{"compound": "rocksalt ErSb", "space_group": "No. 225", "method": "r2SCAN+rVV10", "remark": "4f moments left out", "magnetic moment [μ_B/atom]": 0.0}
{"compound": "Ge₇Sb₂Se₁₀", "space_group": "No. 166", "method": "HSE06 hybrid DFT", "calculated min. direct gap [eV]": 0.31}
{"compound": "NaSrErF₆", "space_group": "No. 143", "method": "r2SCAN meta-GGA", "remark": "4f moments left out", "magnetic moment [μ_B/atom]": 0.0}
{"compound": "Al₂NP", "space_group": "No. 156", "system": "(112̄0) slab, film 15.7 angstroms in thickness", "method": "DFT (PBE)", "surface energy σ [J m-2]": 0.1}
{"compound": "CsNi2S2", "space_group": "I4/mmm", "method": "r2SCAN meta-GGA", "remark": "the magnetic order is undecided", "magnetic moment [μ_B/atom]": 0.0}
{"compound": "Cs₃Pb₂F₇", "space_group": "No. 62", "method": "r2SCAN meta-GGA", "volume per atom [Å3/atom]": 24}
{"compound": "Ba₃W₂Mo₂O₁₂", "space_group": "No. 115", "method": "r2SCAN+U", "calculated band gap [eV]": 1.3}
{"compound": "Rb₂PtI₂Br₄", "space_group": "No. 139", "system": "gap: HSE06, wavelength: 589, thickness: 500", "method": "r2SCAN+rVV10 with independent particles and HSE06's gap, at 589 nm", "index of refraction at 589 nm": 2.68, "Δn at 589 nm": 0.520}
{"compound": "Sc₃IrC₄", "space_group": "No. 12", "method": "DFT (PBE)", "density [g/cm3]": 6.65, "formation energy ΔE_cp relative to the most competing phases [meV/atom]": -13, "cohesive energy [eV/atom]": 6.90, "Fermi-level density of states [per eV per atom]": 0.21}
{"compound": "Y₂ZnGa₂O₇", "space_group": "No. 186", "method": "r2SCAN meta-GGA", "m*_DOS,e [m₀]": 0.41, "minimum directional electron effective mass [m₀]": 0.38, "maximum directional electron effective mass [m₀]": 0.50, "energy of the next band above the CBM at the same k-point, relative to the CBM [eV]": 0.23, "hole density-of-states effective mass [m₀]": 13.35, "hole effective mass in the lightest direction [m₀]": 7.78}
{"compound": "CaMg₂Sb₂", "space_group": "No. 164", "method": "r2SCAN meta-GGA", "density [g/cm3]": 3.87, "lab value": "density 3.95 g/cm³ (Al2CaSi2 type, direct density measurement)"}
{"compound": "calcite-type AlBO₃", "space_group": "No. 167", "method": "r2SCAN meta-GGA", "E_f [eV/atom]": -3.0}